DFT results

Task: estimate the r2SCAN+rVV10 result for a fcc Al(111)/orthorhombic GdAlO3(100) stack (remark: this method failed a lab check: work of separation).
Answer: interface separation energy 1.17 J m⁻²

Task: estimate the r2SCAN result for Ni4Mn4GeSi3 in Pm, no. 6.
Answer: elastic constant C11 203 GPa, elastic constant C12 115 GPa, elastic constant C13 85.4 GPa, elastic constant C22 209 GPa, elastic constant C23 110 GPa and elastic constant C33 297 GPa

Q: What does r2SCAN give for Ca6MgIn5 in Cmmm?
A: The heat of formation is -0.51 eV atom⁻¹.

Q: What does r2SCAN give for V3FeO8 in Cm, no. 8?
A: The ΘCW is -511 K.

Task: estimate the r2SCAN+rVV10 result for Co2Se2ICl in Pmm2, no. 25.
Answer: electron occupation of the 3d subshell per cobalt atom 7.7, DOS-weighted average of E − EF over occupied Co 3d states -1.74 eV, electron occupation of the 4p subshell per selenium atom 4.3, DOS-weighted average of E − EF over occupied Se 4p states -3.93 eV, electron occupation of the 5p subshell per iodine atom 5.2 and DOS-weighted average of E − EF over occupied I 5p states -2.67 eV

Task: estimate the r2SCAN+rVV10 result for Cr2GaTl3Te6 in C2/m, no. 12.
Answer: D(EF) with spin-orbit interaction 0.24 per eV per atom

Q: What does r2SCAN give for RuV3 in Cmcm, no. 63?
A: The dNN(V–V) is 2.54 Å and the V–Ru nearest-neighbor distance is 2.55 Å.

Task: estimate the RPA@r2SCAN result for silicon diselenide in P-3m1, no. 164 (remark: doubtful: it includes the strain energy of another functional's geometry).
Answer: total-energy difference E − E_I-42d 108.8 meV/atom

Q: What does r2SCAN+U give for TiCu3Cl2F6 in P-1, no. 2?
A: The cell volume per atom is 17.5 Å^3/atom.

Task: estimate the r2SCAN result for the (1 1 0) face of chalcopyrite AIS in I-42d, no. 122 (AgInS2-terminated, with AgInS2 beneath).
Answer: E_surf 0.45 J m⁻²

Task: estimate the r2SCAN with HSE06 band edges result for La_Y in yttrium carbodiimide in R-3c, no. 167 (in equilibrium with the host's decomposition products).
Answer: defect formation energy at the valence band maximum (q = 0) 0.40 eV, defect formation energy at the valence band maximum (q = -1) 5.31 eV and defect formation energy at the valence band maximum (q = -2) 9.65 eV

Task: estimate the r2SCAN result for Sc impurity at the Ni site of the NiSi(101)/Si(111) heterointerface (1.95 × 10¹⁴ atoms per square centimeter) (remark: another sort of site lies lower; a lone dopant may differ; an idealized interface; this method failed its lab check).
Answer: E_seg (relative to bulk NiSi) -2.02 eV and n-SBH shift relative to the undoped interface -0.13 eV

Task: estimate the r2SCAN+SOC result for selenium monosulfide in P1, no. 1.
Answer: Seebeck coefficient α (undoped, direction of maximum σ, T = 900 K) 132 μV K⁻¹, intrinsic thermopower along the second most conductive direction at 900 K 291 μV K⁻¹ and thermoelectric power of the undoped crystal along its least conducting principal axis at 900 K 341 μV K⁻¹

Q: What does r2SCAN+U+rVV10 give for CoSrKBr5 in C2/c, no. 15?
A: The magnitude of CQ(Sr) is 40.9 MHz, the frequency of the uppermost Sr NQR line is 6.78 MHz, the main component Vzz of the EFG tensor at Co is 1.17 ×10²¹ V/m², the Co-site field-gradient asymmetry parameter is 0.99, the magnitude of CQ(Co) is 11.9 MHz and the frequency of the uppermost Co NQR line is 2.28 MHz.

Task: estimate the GFN1-xTB (tight binding) result for AlIn3P3Sb in R3m, no. 160.
Answer: lowest Γ-point phonon frequency excluding acoustic modes (imaginary reported as negative) -63.40 cm^-1

Q: What does HISS give for TlNb2 in I4/mmm, no. 139?
A: The lowest Γ-point phonon frequency excluding acoustic modes (imaginary reported as negative) is 129.9 cm^-1.

Q: What does PBEsol give for InCuSTe in I212121, no. 24?
A: The lowest Γ-point phonon frequency excluding acoustic modes (imaginary reported as negative) is 56.24 cm^-1.

Task: estimate the r2SCAN+U result for VNbMnO6 in Cm, no. 8.
Answer: elastic constant C44 39.9 GPa, elastic constant C55 64.4 GPa, elastic constant C66 51.0 GPa, elastic constant C15 10.8 GPa, elastic constant C25 -16.4 GPa and elastic constant C35 -16.1 GPa

Q: What does PBEsol give for CoFeB in Fmmm, no. 69?
A: The minority-spin electron-phonon coupling constant λ is 0.39 and the transport EPC parameter in the minority spin channel is 0.41.

Task: estimate the r2SCAN result for Cs4CaPb3F12 in Im-3m.
Answer: energy separation between the two highest valence bands 1.47 eV

Q: What does HSE06 give for the (10-1) surface of Ca3Si2O7 in P21/c (ending in O over O, Ca and SiO, from the bulk band edges)?
A: The surface electron affinity χ is 1.39 eV.

Experiment gives TiAl3 (I4/mmm) a shear modulus of 93 GPa (tI8, polycrystal, average of single-crystal constants), a Young's modulus of 217 GPa, a C11 of 217.7 GPa (tetragonal, single crystal), a C12 of 57.7 GPa (tetragonal, single crystal), a C13 of 45.5 GPa (tetragonal, single crystal) and a C33 of 217.5 GPa (tetragonal, single crystal).
Q: What does PET-OMAD-S (machine-learned potential) give for D022 titanium trialuminide?
A: The shear modulus (VRH average) is 82.61 GPa, the VRH-averaged elastic modulus E is 194.5 GPa, the elastic stiffness constant C11 is 186.5 GPa, the elastic stiffness constant C12 is 79.38 GPa, the elastic stiffness constant C13 is 42.48 GPa and the elastic stiffness constant C33 is 202.2 GPa.

Task: estimate the r2SCAN+rVV10 result for Sr3CaY3Se8 in R-3m.
Answer: ρ × λ (worst axis) 48.1 ×10⁻¹⁶ Ω m²

Q: What does LDA give for BiAg2LiSe4 in I-4, no. 82?
A: The density of states N(E) averaged over approximately EF ± 0.2 eV is 0.331 states/eV per atom.

Task: estimate the r2SCAN+rVV10 result for the (2 0 1) face of In2SbAs in P41212, no. 92.
Answer: E_surf 0.47 J m⁻²

Task: estimate the PBEsol result for Au2K6SeS3 in R3, no. 146.
Answer: static εr 6.9

Task: estimate the r2SCAN result for KLiYF5 in P21/c (at 300 K).
Answer: 50% thermal conductivity accumulation frequency at 100 nm grain size 58 cm^-1 and 90% thermal conductivity accumulation frequency at 100 nm grain size 194 cm^-1

Task: estimate the r2SCAN+rVV10 result for Er2CI2 in P-3m1.
Answer: cell volume per atom 26.1 Å^3/atom

Q: What does r2SCAN give for TiZr2N2 in C2/m, no. 12?
A: The main component Vzz of the EFG tensor at Ti is -6.49 ×10²¹ V/m², the Ti-site field-gradient asymmetry parameter is 0.37, the magnitude of CQ(Ti) is 38.8 MHz and the frequency of the uppermost Ti NQR line is 8.19 MHz.

Q: What does r2SCAN give for Au16Pd40Ta8Si in Pmmm, no. 47 (spin-unpolarized)?
A: The cell volume per atom is 15.9 Å^3/atom.

Q: What does r2SCAN give for V2Sb in I4/mmm?
A: The total magnetic moment per atom is 0.00 μ_B/atom.

Q: What does r2SCAN+rVV10 give for lithium tellurite in C2/c, no. 15 (at 600 kelvin)?
A: The κph ∥ b is 3.9 W/(m K).